According to r2SCAN+U, LaMnSbO6 (P312) has a net moment of 0.00 μB/formula unit.

According to r2SCAN+rVV10, K2BiInS4 (P2/c, No. 13) has a net moment of 0.00 μB/formula unit.

At the PBEsol level, Co3Fe (Pm-3m, No. 221) shows a net moment of 7.46 μB/formula unit.

At the AM05 level, WNi3 (R-3m, No. 166) (remark: another spin order may be lower) shows a net moment of 1.58 μB/formula unit.

According to r2SCAN+U, BaMnMo2O8 (R-3) has a net moment of 0.00 μB/formula unit.

At the r2SCAN level, Sr2SnGeS4 (Cm, No. 8) shows a net moment of 0.00 μB/formula unit.

At the r2SCAN level, Ra3Ba2Ge3 (I4cm, No. 108) (remark: the magnetic order is undecided) shows a net moment of 0.35 μB/formula unit.

According to r2SCAN, Cs2Mg5(BF4)12 (P-1, No. 2) has a net moment of 0.00 μB/formula unit.